crystal; space group; theory; total magnetic moment [μB per formula unit]
tetragonal MoTiNiO6; P42nm; r2SCAN+U; 0.00